trigonal germanium telluride in P3m1 | SCAN+rVV10 | unit cell volume: 60.49 Å³ | number of atoms in the cell: 2
orthorhombic Ba₃ScAlO₆ in Cmmm | hybrid DFT (HSE06) | cell volume V (44 atoms): 687.1 Å³ | volume per atom: 15.61 Å³
Mg3Sb2 in P-3m1 | LAK | unit cell volume (Z = 1): 134.3 Å³
ZrTi2O6 in Pbcn | hybrid DFT (HSE06) | volume of the unit cell (Z = 4): 376.2 Å³ | volume per atom: 10.45 Å³
CsCl-type YAg | r2SCAN+rVV10 | conventional cell volume (Z = 1): 47.13 Å³
BiTeI in P3m1 | PET-OMat-S+D3(BJ) (machine-learned potential) | conventional cell volume (Z = 1): 112.1 Å³
monoclinic sodium triborate in P2₁/c | rVV10 | volume of the conventional unit cell: 1205 Å³ | number of formula units Z: 12
hexagonal BaAu₃Ag₂ in P6/mmm | DFT (PBEsol) | unit cell volume (6 atoms): 128.0 Å³ | volume per atom: 21.34 Å³